Calculated properties

We ran r2SCAN on Mg6Rh in Cmcm and found that its ρλ along the worst axis is 19.1 ×10⁻¹⁶ Ω m².
When Co2Mn3Cr(PO4)6 in P1, No. 1 is calculated with r²SCAN+U, the dNN(P–O) is 1.49 Å, the dNN(Mn–O) is 1.83 Å, the dNN(Cr–O) is 1.93 Å and the dNN(Co–O) is 2.05 Å.
We ran r2SCAN on BaNpO4(OH)·H2O in P-1, No. 2 and found that its lattice vibrational free energy at 50 K is 126 meV per atom, its lattice vibrational free energy at 100 K is 124 meV per atom, its lattice vibrational free energy at 200 K is 113 meV per atom, its lattice vibrational free energy at 298 K is 95 meV per atom, its lattice vibrational free energy at 600 K is 9 meV per atom and its lattice vibrational free energy at 1000 K is -154 meV per atom.
We ran r2SCAN on AcZnTaO5 in C2/c and found that its mean Bader effective charge QB of Zn is 1.31 e, its mean Bader effective charge QB of Ac is 2.35 e, its mean Bader effective charge QB of Ta is 3.03 e and its mean Bader effective charge QB of O is -1.34 e.
When Ra2Cu2VF12 in P-1, No. 2 is calculated with r²SCAN+U shifted to the HSE06 gap, the principal refractive index at 589 nm (axis inclined 39° to c) is 1.63, the index of refraction at 37° to the b-axis for a wavelength of 589 nm is 1.64 and the n (λ = 589 nm, E at 37° to a) is 1.72.
We ran PET-MAD-S 1.6 (machine-learned potential) on ordered Sn2.5Ge0.5C2 in I-4m2, No. 119 and found that its G_Hill is 53.16 GPa, its E_VRH is 137.3 GPa, its elastic stiffness c11 is 193.6 GPa, its elastic stiffness c12 is 47.89 GPa, its elastic stiffness c13 is 84.61 GPa and its elastic stiffness c33 is 163.5 GPa.
When Cl at the P position (3-fold site) in Y2Ni12P7 in P-6, No. 174 (1 in 14) is calculated with PBEsol, the substitution energy E_sub is 1.47 eV.
When Zr3S2Se4 in R3 (+2% uniaxial strain along [0001]) is calculated with GFN1-xTB (tight binding) (remark: doubtful: it relaxed to a cell whose proportions differ from the given one's by over 8%), the lowest zone-center optical phonon frequency (negative if imaginary) is 48.66 cm⁻¹.